First-principles data

| Formula | Space group | System | Theory | Volume at 300 K by SCPH in a learned potential [Å³ per atom] | Vibrational entropy at 300 K by SCPH in a learned potential [J/(mol K)] |
|---|---|---|---|---|---|
| Sc$_{2}$SrF$_{8}$ | I-42m, #121 | temperature: 300 | PET-MAD, anharmonic (SCPH), at 300 K, on a structure that the potential relaxed and DFT didn't | 14.34 | 279 |
| VSn$_{2}$La$_{12}$NaO$_{24}$ | R3, #146 | temperature: 300 | PET-MAD, anharmonic (SCPH), at 300 K, on a structure that the potential relaxed and DFT didn't | 17.14 | 1024 |
| Mg4In2N | I41/amd | temperature: 300 | PET-OMAD, anharmonic (SCPH), at 300 K, on a structure that the potential relaxed and DFT didn't | 18.40 | 213.5 |
| Ta$_{2}$Ti$_{2}$SrBa$_{2}$KO$_{12}$ | P-4m2, #115 | temperature: 300 | PET-MAD, anharmonic (SCPH), at 300 K, on a structure that the potential relaxed and DFT didn't | 12.97 | 432 |